Computed values

triclinic C₁₄H₂₀Cl₄N₂O₄U (P1̄) was studied in r2SCAN+rVV10, where its mean atoms-in-molecules (AIM) charge on N equals -1.37 e, its mean atoms-in-molecules (AIM) charge on H equals 0.14 e, its mean atoms-in-molecules (AIM) charge on U equals 2.88 e, its mean atoms-in-molecules (AIM) charge on C equals 0.28 e, its mean atoms-in-molecules (AIM) charge on O equals -1.03 e and its mean atoms-in-molecules (AIM) charge on Cl equals -0.68 e.